Computed values

Compound & Space group & Theory & Result \\
\hline
tetragonal Cu3GeS4 & #121 & DFT-HSE06 & unit-cell volume 292.3 Å³; number of formula units Z 2 \\
monoclinic Li2B2Se5 & #15 & DFT-r2SCAN & unit-cell volume (36 atoms) 669.6 Å³ \\
BaCaTi2O6 & Cmcm & LAK & unit-cell volume 496.2 Å³; number of atoms in the cell 40 \\
2H-tin(IV) sulfide & #164 & PET-OMAD-S+D3(BJ) (machine-learned potential) & unit-cell volume 63.00 Å³; number of atoms in the cell 3 \\
tetragonal CaNiCuSi2 & #119 & DFT-HSE06 & unit-cell volume 157.0 Å³; number of formula units Z 2; volume per atom 15.70 Å³ \\
ZrTi3Ge4Si4 & C2 & DFT-PBE & unit-cell volume 382.9 Å³; number of formula units Z 2 \\
tetragonal Mo4CoPtNi2 & #123 & MACE-MPA-0 (machine-learned potential) & unit-cell volume (Z = 1) 109.2 Å³ \\
rhombohedral molybdenum triboride & #166 & PET-MAD-S 1.6 (machine-learned potential) & unit-cell volume (hexagonal axes) 219.5 Å³; number of atoms in the cell 24 \\